{"formula": "AlMnBO₄", "sg": "Pnma, no. 62", "xc": "r²SCAN+U", "volume of the conventional unit cell [Å³]": 260.4, "number of atoms in the cell": 28}
{"formula": "HfO₂", "sg": "Pbca, no. 61", "xc": "GGA-PBEsol", "volume of the conventional unit cell [Å³]": 274.6, "number of atoms in the cell": 24}
{"formula": "Mn₃As₂", "sg": "Ibam, no. 72", "xc": "r²SCAN+rVV10", "volume of the conventional unit cell (20 atoms) [Å³]": 407.0}
{"formula": "Al₂FeZnTe₆", "sg": "P2, no. 3", "xc": "r²SCAN+rVV10", "volume of the conventional unit cell [Å³]": 2318, "number of atoms in the cell": 80}